Calculated properties

| crystal | space group | system | method | remark | result | experiment |
|---|---|---|---|---|---|---|
| LiIO4 | P2_1/c | - | r2SCAN | - | molar heat capacity at constant volume at 50 K 27.6 J/(mol K); molar heat capacity at constant volume at 100 K 57.0 J/(mol K); molar heat capacity at constant volume at 200 K 93.6 J/(mol K); molar heat capacity at constant volume at 298 K 112.8 J/(mol K); molar heat capacity at constant volume at 600 K 136.8 J/(mol K); molar heat capacity at constant volume at 1000 K 144.6 J/(mol K) | - |
| Zn2EuSb2 | P-3m1 | - | r2SCAN+rVV10 | - | energy above the ground-state hull 0.0 meV atom⁻¹; atomization energy per atom 2.86 eV/atom; total DOS at the Fermi energy 0.12 per eV per atom; bare Sommerfeld coefficient 1.40 mJ/(mol K²); mass per unit volume 6.75 g/cm³; spin-orbit-corrected formation energy per atom -0.589 eV/atom | - |
| Ga2MgS4 | R-3m | - | r2SCAN+rVV10 | - | molar heat capacity at constant volume at 50 K 32.2 J/(mol K); molar heat capacity at constant volume at 100 K 80.5 J/(mol K); molar heat capacity at constant volume at 200 K 135.1 J/(mol K); molar heat capacity at constant volume at 298 K 154.0 J/(mol K); molar heat capacity at constant volume at 600 K 169.4 J/(mol K); molar heat capacity at constant volume at 1000 K 172.9 J/(mol K) | - |
| Cu3La4O4S4 | I-42m | - | r2SCAN | - | energy above the ground-state hull 11 meV atom⁻¹; atomization energy per atom 5.76 eV/atom; total DOS at the Fermi energy 0.43 per eV per atom; bare Sommerfeld coefficient 15.2 mJ/(mol K²); mass per unit volume 5.84 g/cm³ | - |
| InPt4B | C2/c | - | r2SCAN | - | energy above the ground-state hull 78 meV atom⁻¹; atomization energy per atom 5.56 eV/atom; total DOS at the Fermi energy 0.34 per eV per atom; bare Sommerfeld coefficient 4.86 mJ/(mol K²); mass per unit volume 16.6 g/cm³; spin-orbit-corrected formation energy per atom -0.299 eV/atom | - |
| Ga2Pt4TiMg | Amm2 | constrained to the MgScPt4Ga2 lattice | PBEsol+DMFT | - | Sommerfeld constant 7.328 mJ/(mol K²) | - |
| InZnF6 | R-3 | - | r2SCAN | - | S_vib(100 K) 64.8 J/(mol K); S_vib(200 K) 148.8 J/(mol K); S_vib(298 K) 213.6 J/(mol K); S_vib(600 K) 342.4 J/(mol K); S_vib(1000 K) 442.4 J/(mol K) | - |
| V2ZrC | P6_3/mmc | - | PBEsol+DMFT | - | Sommerfeld constant 15.984 mJ/(mol K²) | - |
| Rb | Im-3m | - | r2SCAN | At 298 K the displacement of Rb is too large for harmonic theory to hold | S_vib(50 K) 30.8 J/(mol K); S_vib(100 K) 47.4 J/(mol K); S_vib(200 K) 64.5 J/(mol K); S_vib(298 K) 74.5 J/(mol K); S_vib(600 K) 91.9 J/(mol K); S_vib(1000 K) 104.6 J/(mol K) | standard entropy = 76.78 J/(mol K) (298.15 K) |
| η-Fe6Mo6C | - | - | r2SCAN | - | energy above the ground-state hull 68 meV atom⁻¹; atomization energy per atom 5.30 eV/atom; total DOS at the Fermi energy 0.72 per eV per atom; bare Sommerfeld coefficient 22.0 mJ/(mol K²); mass per unit volume 9.13 g/cm³ | - |
| TaNb2Mo | F-43m | - | r2SCAN | - | energy above the ground-state hull 35 meV atom⁻¹; atomization energy per atom 6.68 eV/atom; total DOS at the Fermi energy 1.07 per eV per atom; bare Sommerfeld coefficient 10.12 mJ/(mol K²); mass per unit volume 11.12 g/cm³; spin-orbit-corrected formation energy per atom -0.069 eV/atom | - |
| Ga3Pt2RhSc3 | P-62m | - | r2SCAN | - | energy above the ground-state hull 0.0 meV atom⁻¹; atomization energy per atom 5.24 eV/atom; total DOS at the Fermi energy 0.68 per eV per atom; bare Sommerfeld coefficient 14.40 mJ/(mol K²); mass per unit volume 9.11 g/cm³; spin-orbit-corrected formation energy per atom -1.081 eV/atom | - |
| PdCoY2O6 | P2_1/c | - | r2SCAN+U | - | S_vib(50 K) 10 J/(mol K); S_vib(100 K) 43 J/(mol K); S_vib(200 K) 124 J/(mol K); S_vib(298 K) 195 J/(mol K); S_vib(600 K) 348 J/(mol K); S_vib(1000 K) 470 J/(mol K) | - |
| Hf7Ba2O16 | R-3 | - | r2SCAN, quasi-harmonic to first order, at constant pressure, with the electrons' part, if any | - | r2SCAN isobaric heat capacity at room temperature 497 J/(mol K) | - |
| Ga2V4CN | P-3m1 | - | PBEsol+DMFT | - | Sommerfeld constant 14.600 mJ/(mol K²) | - |
| CuIrSc2 | Fm-3m | - | r2SCAN | - | minimum optical phonon frequency ω_min at the Γ point (imaginary modes negative) 104.6 1/cm; coefficient of linear expansion at room temperature averaged over the three principal axes 10.36 ppm/K; overall Grueneisen parameter (T = 300 K) 1.782; C_p at room temperature 97.28 J/(mol K); entropy at 298.15 K 141.04 J/(mol K) | - |
| Zr2SnSb3 | P-4m2 | - | r2SCAN | - | energy above the ground-state hull 28 meV atom⁻¹; atomization energy per atom 4.29 eV/atom; total DOS at the Fermi energy 0.33 per eV per atom; bare Sommerfeld coefficient 4.62 mJ/(mol K²); mass per unit volume 7.61 g/cm³; spin-orbit-corrected formation energy per atom -0.580 eV/atom | - |
| Si0.337C0.663:H glass (5 at.% H, density 2.841 g/cm³) | - | - | r2SCAN+rVV10 | a learned potential made the glass | phonon entropy at room temperature 1.002 k_B per atom; zero-point energy (ZPE) 129 meV atom⁻¹ | - |
| Mn2NiS4 | C2/m | - | PBEsol+DMFT | not the ground state | Sommerfeld constant 52.507 mJ/(mol K²) | - |
| ZnCuHfMg | F-43m | - | r2SCAN | - | energy above the ground-state hull 29 meV atom⁻¹; atomization energy per atom 3.52 eV/atom; total DOS at the Fermi energy 0.37 per eV per atom; bare Sommerfeld coefficient 3.52 mJ/(mol K²); mass per unit volume 8.45 g/cm³; spin-orbit-corrected formation energy per atom -0.162 eV/atom | - |
| K3Pb2PaS6 | C2/m | - | r2SCAN+rVV10 | - | S_vib(50 K) 66 J/(mol K); S_vib(100 K) 174 J/(mol K); S_vib(200 K) 341 J/(mol K); S_vib(298 K) 451 J/(mol K); S_vib(600 K) 655 J/(mol K); S_vib(1000 K) 806 J/(mol K) | - |
| O2PtF6 | R-3 | - | r2SCAN+rVV10 | - | energy above the ground-state hull 0.0 meV atom⁻¹; atomization energy per atom 2.93 eV/atom; total DOS at the Fermi energy 0.41 per eV per atom; bare Sommerfeld coefficient 8.82 mJ/(mol K²); mass per unit volume 4.71 g/cm³; spin-orbit-corrected formation energy per atom -1.060 eV/atom | - |
| LaPd4As2 | Cmmm | - | r2SCAN | - | energy above the ground-state hull 56 meV atom⁻¹; atomization energy per atom 4.50 eV/atom; total DOS at the Fermi energy 0.42 per eV per atom; bare Sommerfeld coefficient 6.93 mJ/(mol K²); mass per unit volume 9.23 g/cm³ | - |
| non-crystalline Fe–Si–B (77 at.% Fe, 7 at.% Si and 16 at.% B) | - | - | r2SCAN | a learned potential made the glass | phonon entropy at room temperature 3.02 k_B per atom; zero-point energy (ZPE) 48.2 meV atom⁻¹ | - |